DFT results

With DFT (r2SCAN), we obtain for EuAg3P2S8 (C2/c) a states at the Fermi level per eV per atom of its element (Ag 4d) of 0.29, a states at the Fermi level per eV per atom of its element (Eu 5d) of 0.076, a states at the Fermi level per eV per atom of its element (Eu 4f) of 3.23, a states at the Fermi level per eV per atom of its element (P 3p) of 0.016 and a states at the Fermi level per eV per atom of its element (S 3p) of 0.40. With DFT (r2SCAN), we obtain for PdAu14In (Amm2) a states at the Fermi level per eV per atom of its element (Pd 4d) of 0.32, a states at the Fermi level per eV per atom of its element (Au 5d) of 0.088, a states at the Fermi level per eV per atom of its element (In 5s) of 0.099 and a states at the Fermi level per eV per atom of its element (In 5p) of 0.51. Calculations on Ba2Sr6RhPt (Fm-3m) with DFT (r2SCAN) yield a states at the Fermi level per eV per atom of its element (Ba 5d) of 0.80, a states at the Fermi level per eV per atom of its element (Sr 4d) of 0.49, a states at the Fermi level per eV per atom of its element (Rh 4d) of 0.18 and a states at the Fermi level per eV per atom of its element (Pt 5d) of 0.067. With DFT (r2SCAN), we obtain for monoclinic CuCaSi2 (P2_1/m) a states at the Fermi level per eV per atom of its element (Ca 3d) of 0.19, a states at the Fermi level per eV per atom of its element (Cu 3d) of 0.066 and a states at the Fermi level per eV per atom of its element (Si 3p) of 0.20. With DFT (r2SCAN), we obtain for tetragonal BiPd9Nb2 (P4/mmm) a states at the Fermi level per eV per atom of its element (Nb 4d) of 1.24, a states at the Fermi level per eV per atom of its element (Pd 4d) of 0.29, a states at the Fermi level per eV per atom of its element (Bi 6s) of 0.052 and a states at the Fermi level per eV per atom of its element (Bi 6p) of 1.06. With r²SCAN+rVV10, we obtain for tetragonal Bi2Y (I4/mcm) a states at the Fermi level per eV per atom of its element (Y 4d) of 0.27, a states at the Fermi level per eV per atom of its element (Bi 6s) of 0.028 and a states at the Fermi level per eV per atom of its element (Bi 6p) of 0.41. With DFT (r2SCAN), we obtain for orthorhombic La3CO2 (Immm) a states at the Fermi level per eV per atom of its element (La 5d) of 0.37, a states at the Fermi level per eV per atom of its element (La 4f) of 0.064, a states at the Fermi level per eV per atom of its element (C 2p) of 0.15 and a states at the Fermi level per eV per atom of its element (O 2p) of 0.026. Calculations on trigonal YBa2Se3 (P-3m1) with r²SCAN+rVV10 yield a states at the Fermi level per eV per atom of its element (Ba 5d) of 0.30, a states at the Fermi level per eV per atom of its element (Y 4d) of 0.83 and a states at the Fermi level per eV per atom of its element (Se 4p) of 0.037. With DFT (r2SCAN), we obtain for hexagonal Zr5Ge4 (P6_3/mcm) a states at the Fermi level per eV per atom of its element (Zr 4d) of 0.61, a states at the Fermi level per eV per atom of its element (Ge 4s) of 0.009 and a states at the Fermi level per eV per atom of its element (Ge 4p) of 0.14. Calculations on rhombohedral RhRu2Y4 (R-3m) with DFT (r2SCAN) yield a states at the Fermi level per eV per atom of its element (Y 4d) of 0.50, a states at the Fermi level per eV per atom of its element (Ru 4d) of 0.45 and a states at the Fermi level per eV per atom of its element (Rh 4d) of 0.39. With DFT (r2SCAN), we obtain for orthorhombic Ti2ZrO (Cmmm) a states at the Fermi level per eV per atom of its element (Zr 4d) of 0.75, a states at the Fermi level per eV per atom of its element (Ti 3d) of 0.65 and a states at the Fermi level per eV per atom of its element (O 2p) of 0.025. Calculations on orthorhombic MgY3 (Immm) with DFT (r2SCAN) yield a states at the Fermi level per eV per atom of its element (Y 4d) of 1.08. Calculations on Ti5MnSn3 (P63/mcm) with DFT (r2SCAN) yield a states at the Fermi level per eV per atom of its element (Ti 3d) of 1.14, a states at the Fermi level per eV per atom of its element (Mn 3d) of 0.68, a states at the Fermi level per eV per atom of its element (Sn 5s) of 0.009 and a states at the Fermi level per eV per atom of its element (Sn 5p) of 0.16. With DFT (r2SCAN), we obtain for cubic PdMgTe (F-43m) a states at the Fermi level per eV per atom of its element (Pd 4d) of 0.025, a states at the Fermi level per eV per atom of its element (Te 5s) of 0.004 and a states at the Fermi level per eV per atom of its element (Te 5p) of 0.056. With DFT (r2SCAN), we obtain for tetragonal AlInAu2Sr (P4/nmm) a states at the Fermi level per eV per atom of its element (Sr 4d) of 0.55, a states at the Fermi level per eV per atom of its element (Au 5d) of 0.088, a states at the Fermi level per eV per atom of its element (In 5s) of 0.045, a states at the Fermi level per eV per atom of its element (In 5p) of 0.50 and a states at the Fermi level per eV per atom of its element (Al 3p) of 0.59. Calculations on MgRhIr2 (Imm2) with DFT (r2SCAN) yield a states at the Fermi level per eV per atom of its element (Rh 4d) of 0.47 and a states at the Fermi level per eV per atom of its element (Ir 5d) of 0.59. With DFT (r2SCAN), we obtain for rhombohedral Al2Ag4MgSr (R-3m) a states at the Fermi level per eV per atom of its element (Sr 4d) of 0.67, a states at the Fermi level per eV per atom of its element (Ag 4d) of 0.053 and a states at the Fermi level per eV per atom of its element (Al 3p) of 0.63. Calculations on hexagonal Mn12Ti2P7 (P-6) with DFT (r2SCAN) yield a states at the Fermi level per eV per atom of its element (Ti 3d) of 1.12, a states at the Fermi level per eV per atom of its element (Mn 3d) of 0.68 and a states at the Fermi level per eV per atom of its element (P 3p) of 0.12. Calculations on orthorhombic RhHoSi (Pnma) with DFT (r2SCAN) yield a states at the Fermi level per eV per atom of its element (Ho 5d) of 0.45, a states at the Fermi level per eV per atom of its element (Rh 4d) of 0.37 and a states at the Fermi level per eV per atom of its element (Si 3p) of 0.31. Calculations on trigonal Ti3CPN (P-3m1) with DFT (r2SCAN) yield a states at the Fermi level per eV per atom of its element (Ti 3d) of 0.37, a states at the Fermi level per eV per atom of its element (C 2p) of 0.028, a states at the Fermi level per eV per atom of its element (P 3p) of 0.061 and a states at the Fermi level per eV per atom of its element (N 2p) of 0.089. With DFT (r2SCAN), we obtain for hexagonal Rh3YB2 (P6/mmm) a states at the Fermi level per eV per atom of its element (Y 4d) of 0.30, a states at the Fermi level per eV per atom of its element (Rh 4d) of 0.39 and a states at the Fermi level per eV per atom of its element (B 2p) of 0.21. With r²SCAN+rVV10, we obtain for tetragonal Pt3MnBa2Sb4 (P-4m2) a states at the Fermi level per eV per atom of its element (Ba 5d) of 0.26, a states at the Fermi level per eV per atom of its element (Mn 3d) of 0.35, a states at the Fermi level per eV per atom of its element (Pt 5d) of 0.30, a states at the Fermi level per eV per atom of its element (Sb 5s) of 0.039 and a states at the Fermi level per eV per atom of its element (Sb 5p) of 0.36. With DFT (r2SCAN), we obtain for La2CuZnSi2 (P-6m2) a states at the Fermi level per eV per atom of its element (La 5d) of 1.44, a states at the Fermi level per eV per atom of its element (La 4f) of 0.079, a states at the Fermi level per eV per atom of its element (Cu 3d) of 0.15, a states at the Fermi level per eV per atom of its element (Zn 3d) of 0.015 and a states at the Fermi level per eV per atom of its element (Si 3p) of 0.30. With DFT (r2SCAN), we obtain for trigonal ordered Ba0.5Ca0.5AgZn (P-3m1) a states at the Fermi level per eV per atom of its element (Ba 5d) of 0.98, a states at the Fermi level per eV per atom of its element (Ca 3d) of 0.56, a states at the Fermi level per eV per atom of its element (Ag 4d) of 0.029 and a states at the Fermi level per eV per atom of its element (Zn 3d) of 0.004. Calculations on SrRh2Ga5 (Immm) with DFT (r2SCAN) yield a states at the Fermi level per eV per atom of its element (Sr 4d) of 0.32, a states at the Fermi level per eV per atom of its element (Rh 4d) of 0.50, a states at the Fermi level per eV per atom of its element (Ga 4s) of 0.042 and a states at the Fermi level per eV per atom of its element (Ga 4p) of 0.33. Calculations on tetragonal La5Sb2NSe (P4/mmm) with r²SCAN+rVV10 yield a states at the Fermi level per eV per atom of its element (La 5d) of 1.12, a states at the Fermi level per eV per atom of its element (La 4f) of 0.13, a states at the Fermi level per eV per atom of its element (Sb 5s) of 0.005, a states at the Fermi level per eV per atom of its element (Sb 5p) of 0.084, a states at the Fermi level per eV per atom of its element (N 2p) of 0.056 and a states at the Fermi level per eV per atom of its element (Se 4p) of 0.038. Calculations on trigonal Ga2MoTa3C2 (P3m1) with DFT (r2SCAN) yield a states at the Fermi level per eV per atom of its element (Ta 5d) of 0.55, a states at the Fermi level per eV per atom of its element (Mo 4d) of 0.79, a states at the Fermi level per eV per atom of its element (Ga 4s) of 0.049, a states at the Fermi level per eV per atom of its element (Ga 4p) of 0.14 and a states at the Fermi level per eV per atom of its element (C 2p) of 0.095. With DFT (r2SCAN), we obtain for MgIn2Ge (P4/mmm) a states at the Fermi level per eV per atom of its element (In 5s) of 0.16, a states at the Fermi level per eV per atom of its element (In 5p) of 0.27, a states at the Fermi level per eV per atom of its element (Ge 4s) of 0.068 and a states at the Fermi level per eV per atom of its element (Ge 4p) of 0.53. With DFT (r2SCAN), we obtain for SmRh2B2C (I4/mmm) a states at the Fermi level per eV per atom of its element (Sm 5d) of 0.27, a states at the Fermi level per eV per atom of its element (Rh 4d) of 0.47, a states at the Fermi level per eV per atom of its element (B 2p) of 0.16 and a states at the Fermi level per eV per atom of its element (C 2p) of 0.28. Calculations on tetragonal In4Pt3PdBa2 (P-4m2) with DFT (r2SCAN) yield a states at the Fermi level per eV per atom of its element (Ba 5d) of 0.53, a states at the Fermi level per eV per atom of its element (Pd 4d) of 0.22, a states at the Fermi level per eV per atom of its element (Pt 5d) of 0.29, a states at the Fermi level per eV per atom of its element (In 5s) of 0.089 and a states at the Fermi level per eV per atom of its element (In 5p) of 0.64. Calculations on hexagonal SnSc3 (P6_3/mmc) with DFT (r2SCAN) yield a states at the Fermi level per eV per atom of its element (Sc 3d) of 0.55, a states at the Fermi level per eV per atom of its element (Sn 5s) of 0.003 and a states at the Fermi level per eV per atom of its element (Sn 5p) of 0.11. Calculations on Ti5RhGa2 (I4/mmm) with DFT (r2SCAN) yield a states at the Fermi level per eV per atom of its element (Ti 3d) of 0.80, a states at the Fermi level per eV per atom of its element (Rh 4d) of 0.37, a states at the Fermi level per eV per atom of its element (Ga 4s) of 0.011 and a states at the Fermi level per eV per atom of its element (Ga 4p) of 0.20.